PBEsol + SOC gives SrCuSn2 (Cmcm) a superconducting gap of 0.092 meV, a London penetration depth of 55 nm, a coherence length of 1100 nm, a Sommerfeld coefficient with phonon enhancement of 5.0 mJ/(K² mol of formula units), a states of both spins at Fermi level of 0.35 per eV per atom and a plasma energy of 4.4 eV.

r2SCAN predicts that Zr6PtSb2 (P-62m) has a superconducting gap of 0.047 meV, a London penetration depth of 72 nm, a coherence length of 1200 nm, a Sommerfeld coefficient with phonon enhancement of 20 mJ/(K² mol of formula units), a states of both spins at Fermi level of 0.67 per eV per atom and a plasma energy of 3.2 eV.

r2SCAN predicts that Sc2ZrN3 (Immm) has a superconducting gap of 0.036 meV, a London penetration depth of 41 nm, a coherence length of 3700 nm, a Sommerfeld coefficient with phonon enhancement of 3.6 mJ/(K² mol of formula units), a states of both spins at Fermi level of 0.19 per eV per atom and a plasma energy of 5.6 eV.

r2SCAN predicts that Zr2Cd (I4/mmm) has a superconducting gap of 0.47 meV, a gap spread of 82 %, a London penetration depth of 61 nm, a coherence length of 110 nm, a Sommerfeld coefficient with phonon enhancement of 11 mJ/(K² mol of formula units) and a states of both spins at Fermi level of 0.90 per eV per atom.

r2SCAN predicts that TiNbC2 (P4/mmm) has a superconducting gap of 0.74 meV, a gap spread of 69 %, a London penetration depth of 41 nm, a coherence length of 130 nm, a Sommerfeld coefficient with phonon enhancement of 4.4 mJ/(K² mol of formula units) and a states of both spins at Fermi level of 0.30 per eV per atom.

r2SCAN predicts that LaRh2Sn2 (P4/nmm) has a superconducting gap of 0.15 meV, a gap spread of 51 %, a London penetration depth of 62 nm, a coherence length of 400 nm, a Sommerfeld coefficient with phonon enhancement of 12 mJ/(K² mol of formula units) and a states of both spins at Fermi level of 0.64 per eV per atom.

r2SCAN predicts that Ba2TaO4 (I4/mmm) has a superconducting gap of 0.030 meV, a London penetration depth of 68 nm, a coherence length of 2600 nm, a Sommerfeld coefficient with phonon enhancement of 6.3 mJ/(K² mol of formula units), a states of both spins at Fermi level of 0.28 per eV per atom and a plasma energy of 3.4 eV.

PBEsol + SOC gives ThRuSi3 (I4mm) a superconducting gap of 0.036 meV, a London penetration depth of 65 nm, a coherence length of 2000 nm, a Sommerfeld coefficient with phonon enhancement of 6.2 mJ/(K² mol of formula units), a states of both spins at Fermi level of 0.38 per eV per atom and a plasma energy of 3.6 eV.

PBEsol + SOC predicts that SrIrGe3 (I4mm) has a superconducting gap of 0.035 meV, a London penetration depth of 60 nm, a coherence length of 2500 nm, a Sommerfeld coefficient with phonon enhancement of 5.5 mJ/(K² mol of formula units), a states of both spins at Fermi level of 0.33 per eV per atom and a plasma energy of 3.9 eV.

r2SCAN gives Ca4PtGa3 (Pmm2) a superconducting gap of 0.026 meV, a London penetration depth of 68 nm, a coherence length of 2600 nm, a Sommerfeld coefficient with phonon enhancement of 15 mJ/(K² mol of formula units), a states of both spins at Fermi level of 0.55 per eV per atom and a plasma energy of 3.4 eV.

r2SCAN predicts that YRu2P2 (I4/mmm) has a superconducting gap of 0.059 meV, a London penetration depth of 54 nm, a coherence length of 1400 nm, a Sommerfeld coefficient with phonon enhancement of 6.3 mJ/(K² mol of formula units), a states of both spins at Fermi level of 0.38 per eV per atom and a plasma energy of 4.3 eV.

PBEsol + SOC predicts that Ba5Al5Pb (P-6m2) has a superconducting gap of 0.026 meV, a London penetration depth of 110 nm, a coherence length of 2100 nm, a Sommerfeld coefficient with phonon enhancement of 15 mJ/(K² mol of formula units), a states of both spins at Fermi level of 0.41 per eV per atom and a plasma energy of 2.2 eV.